r2SCAN run on La₄IrAu₂ (C2/m, No. 12) finished: magnetization = 0.043 T, P(EF) = 19 %
r2SCAN run on ZrTaCo (Fddd, No. 70) finished: bare conduction-electron plasma energy Ep = 2.21 eV, unscreened plasma energy (minimum over polarisation directions) = 2.03 eV, lowest plasmon energy = 18.56 eV, −ε′/ε″ (633 nm) = 0.24, fraction of incident sunlight absorbed by an opaque specimen = 36 %, T_vis of a 10 nm film = 21 %
r2SCAN run on BaRuAl₃ (Pm3̄m, No. 221) finished: EFG tensor eigenvalue Vzz for Ba = 0.00 ×10²¹ V/m², EFG tensor eigenvalue Vzz for Ru = 0.00 ×10²¹ V/m², EFG tensor eigenvalue Vzz for Al = -6.69 ×10²¹ V/m², asymmetry parameter η of the Al EFG tensor = 0.00, absolute value of eQV_zz/h at the aluminum nucleus = 23.7 MHz, highest pure quadrupole resonance frequency of aluminum = 7.12 MHz
r2SCAN+rVV10 run on Cs₂BeCrS₄ (Fddd, No. 70) finished: a-axis electron effective mass = 4.5 m₀, electron effective mass along the b axis = 11 m₀
r2SCAN run on Rh₄ZnAl₃ (Pmmm, No. 47) finished: Rh 4d PDOS at EF (states/eV/Rh atom) = 0.25, Zn 3d PDOS at EF (states/eV/Zn atom) = 0.012, Al 3p PDOS at EF (states/eV/Al atom) = 0.093
r2SCAN run on YbFeOSe (P6₃mc, No. 186) finished: me* (∥ ab) = 4.5 m₀, effective mass of electrons along the crystallographic c axis = 2.1 m₀
r2SCAN run on Ca₃Pd₃Ag (Cmcm, No. 63) finished: atomic volume = 22.4 Å³ per atom
r2SCAN run on Ir₂CuB (Cmcm, No. 63) finished: volume-normalized absorption cross section of a small nanosphere in water (400–700 nm) = 13 μm²/μm³, volume-normalized absorption cross section of a small nanosphere in water (700–1350 nm) = 5.7 μm²/μm³
r2SCAN run on Sr4TiTa3O12 (Cmmm), (100) surface finished: surface formation energy = 1.31 J/m^2
r2SCAN run on FeRh₁₈Zn₁₀B₈ (P4/mbm, No. 127) finished: rigidity modulus = 87.5 GPa, Young modulus = 232 GPa, Poisson coefficient = 0.32, mass density = 9.82 g cm⁻³, bulk modulus = 217 GPa, universal anisotropic index = 0.17
r2SCAN run on HoPdIn (P6̄2m, No. 189), (112̄1) face, PdIn-terminated, with Ho beneath and, on the other side, terminated by 2 Pd, with 2 Ho beneath finished: average surface energy of the two slab faces = 1.16 J/m^2, average of the principal surface stresses (mean of both faces, tension positive) = 1.1 N/m
r2SCAN+rVV10 run on hexagonal Ti₅Si₃(101̄0) on top of cubic Sc₄C₃(110) finished: shortest interatomic distance across the interface = 2.02 angstrom